Computed values

tetragonal Ru2YbSi2 (I4/mmm) by r2SCAN+rVV10 (remark: doubtful: the average over energy may be far from the value at the Fermi level itself, and can even change the other way) → mean density of states in a window of roughly ±0.2 eV centred on EF 2.233 states/eV per atom
tetragonal MnTiSc2Si2 (P-4m2) by PBEsol+SOC → magnetic moment per atom 0.1 μB/atom
tetragonal UAsSe (P4/nmm) by r2SCAN → plasma frequency ωp 3.90 eV, vF,rms 5.08 ×10⁵ m/s, ρλ 29.1 ×10⁻¹⁶ Ω m², smallest principal plasma frequency 0.41 eV, largest principal value of ωp 4.77 eV, ρ × λ (best axis) 19.9 ×10⁻¹⁶ Ω m²
monoclinic Ti3Te2Se2 (C2/m) by r2SCAN → magnetic moment per atom 0.1 μB/atom
tetragonal AgMnY2 (P4/mmm) by r2SCAN → ε″ (interband, 0.5 eV) 56, ε″ (interband, 0.75 eV) 38, ε″ (interband, 1 eV) 24, ε″ (interband, 1.25 eV) 18, ε″ (interband, 1.5 eV) 19, ε″ (interband, 2 eV) 7.3
rhombohedral silver chromium diselenide (AgCrSe2) (R3m) by r2SCAN → vibrational free energy at 50 K 26 meV atom⁻¹, vibrational free energy at 100 K 19 meV atom⁻¹, vibrational free energy at 200 K -6 meV atom⁻¹, vibrational free energy at 298 K -43 meV atom⁻¹, vibrational free energy at 600 K -198 meV atom⁻¹, vibrational free energy at 1000 K -463 meV atom⁻¹
orthorhombic GdCa3Te4 (Pmmm) by time-dependent r2SCAN → position of the main maximum of −Im(1/ε) in TD-DFT 14.8 eV
orthorhombic cadmium gallium oxide (CdGa2O4) (Pnma), (100) face by r2SCAN → surface formation energy 1.3 J m-2
tetragonal ordered Ni3Sn0.75Ge0.25 (P4/mmm) by r2SCAN → distance between the nearest nickel and germanium atoms 2.48 Å, NN Ni–Ni separation 2.48 Å, distance between the nearest nickel and tin atoms 2.59 Å
Cmc21 Si2N2O(110) on Cmcm InBr(010) by r2SCAN+rVV10 → work of separation per unit area 0.89 J m-2, shortest distance across the interface 2.18 Å, interfacial dipole shift 1.31 eV
tetragonal Zn4AsNI2 (I-4) by r2SCAN + spin-orbit coupling → r2SCAN gap with SOC 1.50 eV
monoclinic Pd3La2Ge2 (C2/m) by r2SCAN → electric field gradient Vzz at La 10.4 ×10²¹ V/m², ηQ(La) 0.40, size of the La NMR quadrupolar coupling CQ 51.7 MHz, highest ν_NQR(La) 10.9 MHz, electric field gradient Vzz at Ge -8.18 ×10²¹ V/m², ηQ(Ge) 0.23
amorphous P0.7La0.3O2.2 on 4H-SiC by r2SCAN with hybrid band edges (remark: a learned potential made the glass; this method failed a lab check: barrier for electrons) → electron injection barrier 3.578 eV
trigonal Y2CF2 (P-3m1) by r2SCAN → DOS effective mass md* of the conduction band 1.5 mₑ, effective DOS Nc (T = 300 K) 4.4e+19 cm⁻³, CB1–CB2 separation 2.84 eV, effective mass of a hole (m*h) 2.6 mₑ, valence band DOS mass 8.6 mₑ, effective DOS Nv (T = 300 K) 6.3e+20 cm⁻³
film of tetragonal Ca2ZnN2(001) on cubic BaSnO3(100) by r2SCAN+rVV10 with HSE06 band edges → valence band offset Ev(Ca2ZnN2) − Ev(BaSnO3) 2.41 eV, conduction band offset Ec(Ca2ZnN2) − Ec(BaSnO3) 1.42 eV
hexagonal Hf5Ge3B (P63/mcm) by r2SCAN, with independent particles → film extinction coefficient at 365 nm 2.66, n (film, λ = 365 nm) 2.93
orthorhombic VSbS3 (Pnma) by HSE06 → calculated VBM–CBM gap 1.3 eV
NH4NaMnP2O7·3H2O (Cc), (010) surface, ending in H over 2 H, from the bulk band edges by r2SCAN+U → CBM depth below vacuum 1.0 eV
Ba2SmSbO6 (Fm-3m), electrons by r2SCAN + spin-orbit coupling → Seebeck coefficient α for a doping density of 1e+18/cm³ at 600 K -518 uV/K, Seebeck coefficient α for a doping density of 1e+19/cm³ at 600 K -328 uV/K, Seebeck coefficient α for a doping density of 1e+20/cm³ at 600 K -181 uV/K, Seebeck coefficient α for a doping density of 1e+21/cm³ at 600 K -82 uV/K
monoclinic CoSeCl (P21/m) by HSE06 → calculated VBM–CBM gap 2.1 eV
triclinic AgGaI4O12 (P-1) by r2SCAN+rVV10 → mh* (6° from c) 3.4 mₑ, hole eff. mass (11° from a) 32 mₑ
triclinic CuAg2AsO4 (P1) by HSE06 + spin-orbit coupling → S (undoped, 600 K) -685 uV/K, S (undoped, 900 K) -496 uV/K
monoclinic Ba5Ge4 (C2/m) by r2SCAN → modulus of rigidity 17.3 GPa, E-modulus 43.1 GPa, ν 0.24, calculated density 5.17 g/cm^3, bulk modulus −V(∂P/∂V) 25.4 GPa, universal anisotropy 1.6
rhombohedral TmNaSe2 (R-3m) by MACE-MPA-0 (machine-learned potential) → enthalpy of formation -1.7 eV per atom
tetragonal CoZnON (P4/nmm), at 600 K by r2SCAN → lattice thermal conductivity 8.6 W/m·K, monoisotopic lattice thermal conductivity 8.7 W/m·K, phonon thermal conductivity κph in grains of size 100 nm 5.6 W/m·K, lattice contribution to the thermal diffusivity 2.6 mm²/s, isochoric volumetric heat capacity 3.28 MJ/(m³ K), heat-capacity-weighted anharmonic phonon linewidth as a percentage of frequency 4.9
trigonal AlGaInAs3 (P3m1) by PBEsol → lowest ω_opt(Γ) (< 0 if imaginary) 43.60 cm⁻¹
orthorhombic Rh4Sc3P4 (Immm) by r2SCAN → distance between the nearest rhodium and phosphorus atoms 2.30 Å, distance between the nearest scandium and phosphorus atoms 2.78 Å
tetragonal Au2SrF8 (I-4) by r2SCAN + spin-orbit coupling → energy separation of the spin-split valence bands 14 meV, valence-band spin-splitting coefficient α 0.05 eV Å, spin splitting ΔCB 0.00 meV
BaAg2GeSeS3 (Cm) by r2SCAN and r2SCAN+rVV10 → max. electronic part of the linear EO coefficient r 1.35 pm/V
hexagonal Ni5Co (P-62m) by EAM (force field) → lowest ω_opt(Γ) (< 0 if imaginary) 136.4 cm⁻¹
tetragonal Al7Co2Fe2 (I4/mmm) by r2SCAN, with faces that a learned potential relaxed and DFT didn't → 5 nm particle formation energy from slabs optimized with a machine learning potential rather than DFT -0.146 eV per atom
γ′-trinickel aluminide, +2% uniaxial strain along [001] by PBEsol (remark: without LO-TO splitting) → highest Γ-point phonon frequency 342 cm⁻¹